Calculated properties

Task: estimate the r2SCAN meta-GGA result for orthorhombic Ir2 Pt1 Zn8 in Cmmm, orthorhombic.
Answer: plasma frequency 4.62 eV, rms Fermi velocity 5.51 ×10⁵ m/s, resistivity times mean free path 13.7 ×10⁻¹⁶ Ω m², lowest plasma frequency 3.84 eV, highest plasma frequency 5.67 eV and resistivity times mean free path along best axis 8.89 ×10⁻¹⁶ Ω m²

Q: What does r2SCAN meta-GGA give for rhombohedral Am3 Mg2 O14 Sb3 in R-3m, rhombohedral?
A: The volume is 12.6 Å³/atom.

Q: What does evGW0 from r²SCAN give for MgS2O7 in P-1?
A: The least direct gap by evGW0 is 10.62 eV.

Q: What does r2SCAN meta-GGA give for orthorhombic Cd3 S2 Se1 in Imm2, orthorhombic (remark: without LO-TO splitting)?
A: The highest zone-center phonon frequency is 283 cm-1.

Q: What does r2SCAN meta-GGA give for orthorhombic Na2 O3 Si1 in Cmc21, orthorhombic?
A: The electronic permittivity is 2.33, the ionic permittivity is 2.83, the refractive index is 1.53, the birefringence is 0.015, the reflectance below the gap is 0.043 and the electronic polarisability is 5.60 Å³ per formula unit.
In experiments on Na2 O3 Si1 (Cmc21), the refractive index is 1.52 (at 589 nm).

Q: What does r2SCAN meta-GGA give for tetragonal Fe4 Ni5 Rh4 in I4/m, tetragonal?
A: The mean Bader charge (Fe) is 0.58 e, the mean Bader charge (Ni) is -0.12 e and the mean Bader charge (Rh) is -0.44 e.

Q: What does r²SCAN+rVV10 give for cubic Au1 Cl6 Fr2 Sb1 in Fm-3m, cubic?
A: The field gradient Vzz (Fr) is 0.00 ×10²¹ V/m², the field gradient Vzz (Au) is 0.00 ×10²¹ V/m², the field gradient Vzz (Sb) is 0.00 ×10²¹ V/m², the field gradient Vzz (Cl) is 15.8 ×10²¹ V/m², the field gradient's asymmetry (Cl) is 0.00 and the quadrupole coupling size (Cl) is 31.2 MHz.

Q: What does r²SCAN+U give for orthorhombic O6 Ru1 V2 in Pnnm, orthorhombic?
A: The net magnetic moment is 0.00 μB/atom.